First-principles data

BiUS4 in P2/m was studied in r2SCAN+rVV10, where its exfoliation energy equals 15.4 meV/Å², its exfoliation energy equals 71 meV/atom and its exfoliation energy from a better stacking equals 15.8 meV/Å².

Within HSE06, ordered ZnS0.8Te0.2 in R3m is found to have a calculated band gap of 1.2 eV.

Within r2SCAN+rVV10, MnGeSe3 in P21/m is found to have a volume of 22 Å³ per atom.

Within HSE06, NaAgSr2Cl6 in R3 is found to have a calculated least direct gap of 5.08 eV and a calculated band gap with spin-orbit coupling of 5.03 eV.

Hg vacancy in MgHgO2 in R-3m was studied in r2SCAN with HSE06 band edges, where its transition level above valence band (-1/-2) equals 2.55 eV and its transition level below conduction band (-1/-2) equals 0.66 eV.

Within r²SCAN, Ti6CuTe2 in P-62m is found to have a volume of 18 Å³ per atom.

Ba3AuZn in P21/m was studied in r²SCAN, where its field gradient Vzz (Zn) equals -4.25 ×10²¹ V/m², its field gradient's asymmetry (Zn) equals 0.99, its quadrupole coupling size (Zn) equals 12.5 MHz and its highest NQR line (Zn) equals 3.32 MHz.

Within HSE06, Lu2SiPO6N in Cm is found to have a volume of 12 Å³ per atom.

Within r²SCAN, ScRhSb in Pnma is found to have a reflectance (450 nm) of 44 %, a reflectance (550 nm) of 45 %, a reflectance (633 nm) of 43 % and a reflectance (650 nm) of 43 %.

Fr3Ag2F9 in P-3m1 was studied in r²SCAN, where its magnetic moment equals 0.0 μB per atom.

Sn at the In position (Sn_In) in BiInSe3 in R3m was studied in r2SCAN+rVV10 with HSE06 band edges, where its unpaired electrons (charge +1) equals 0.00, its unpaired electrons (charge 0) equals 1 and its unpaired electrons (charge -1) equals 0.00.

Within HSE06, S at the N position (S_N) in beta-ZrNBr is found to have a transition level above valence band (+1/0) of 2.27 eV and a transition level below conduction band (+1/0) of 0.10 eV.